First-principles data

* SrCaBiF2 (I4mm): r²SCAN ΔHf -2.9 eV atom⁻¹
* trigonal Ga2MgPt2Sc (P-3m1): SCAN (remark: doubtful: it includes the strain energy of another functional's geometry) ΔHf -1.1 eV atom⁻¹
* Li2MgGeSe2S2 (C2): r²SCAN ΔHf -1.1 eV atom⁻¹
* triclinic C9H14O3 (P-1): r2SCAN+rVV10 ΔHf -0.3 eV atom⁻¹
* orthorhombic Fe2Pt3 (Fdd2): r²SCAN ΔHf -0.2 eV atom⁻¹
* BiSnTe2 (Cmcm): r2SCAN+rVV10 ΔHf -0.2 eV atom⁻¹
* rhombohedral ordered SnGe1.5Si0.5N4 (R3m): optB88-vdW (remark: doubtful: it includes the strain energy of another functional's geometry) ΔHf -0.1 eV atom⁻¹
* CuAuSn8 (C222): r²SCAN ΔHf 0.1 eV atom⁻¹
* triclinic B3CsS5 (P1): mBEEF ΔHf -0.8 eV atom⁻¹
* orthorhombic germanium monotelluride (GeTe) (Cmcm): r2SCAN+rVV10 ΔHf 0.0 eV atom⁻¹; vs experimental value: GeTe (R3m): formation enthalpy -7.8 kcal/mol (298 K)
* ullmannite-type BiIrS: LDA (remark: doubtful: it includes the strain energy of another functional's geometry) ΔHf -0.4 eV atom⁻¹
* hexagonal AlFe3Ge2 (P6/mmm): LDA (remark: doubtful: it includes the strain energy of another functional's geometry) ΔHf -0.2 eV atom⁻¹
* rhombohedral Ca8InN4 (R-3m): PET-OMat-S (machine-learned potential) ΔHf -0.7 eV atom⁻¹
* tetragonal ordered Ba0.2Ca0.8Au (P4/mmm): r²SCAN ΔHf -0.8 eV atom⁻¹
* trigonal N11Sb4Sc12 (P-3m1): r²SCAN ΔHf -1.8 eV atom⁻¹
* trigonal CaH2S2 (P-3m1): mBEEF (remark: doubtful: it includes the strain energy of another functional's geometry) ΔHf -1.0 eV atom⁻¹
* TaCu (Pmmn): rSCAN (remark: doubtful: it includes the strain energy of another functional's geometry) ΔHf 0.1 eV atom⁻¹
* rhombohedral Mn4ScTi (R3m): r²SCAN ΔHf -0.1 eV atom⁻¹
* orthorhombic Pd5SnTi6 (Cmmm): r²SCAN ΔHf -0.5 eV atom⁻¹
* In3As2S (P-3m1): LDA ΔHf -0.3 eV atom⁻¹
* RbTbSeS (R3m): r2SCAN+rVV10 ΔHf -2.1 eV atom⁻¹
* hexagonal calcium zinc oxysulfide (CaZnOS) (P6_3mc): revPBE+D3 ΔHf -1.9 eV atom⁻¹
* Ag2Cu2Sn (I4mm): MACE-MPA-0 (machine-learned potential) ΔHf 0.1 eV atom⁻¹
* orthorhombic AgCs2F4 (Cmce): HSE06 ΔHf -2.2 eV atom⁻¹
* tetragonal Ca2CuGe4Zn11 (I4/mmm): r²SCAN ΔHf -0.2 eV atom⁻¹
* orthorhombic C4FeSc3 (Immm): r²SCAN ΔHf -0.5 eV atom⁻¹
* hexagonal Co2InY (P6_3/mmc): PBEsol ΔHf -0.1 eV atom⁻¹
* MgHg6Se5Te2 (R3m): SevenNet-l3i5 (machine-learned potential) ΔHf -0.3 eV atom⁻¹
* triclinic Al2CoNi9 (P-1): r²SCAN ΔHf -0.2 eV atom⁻¹
* NbCoRuPt (Pmmm): r²SCAN ΔHf -0.4 eV atom⁻¹
* LaNiPdSnSb (P4/nmm): r²SCAN ΔHf -0.8 eV atom⁻¹
* K2HgBr3Cl (Cm): LDA (remark: doubtful: it includes the strain energy of another functional's geometry) ΔHf -1.4 eV atom⁻¹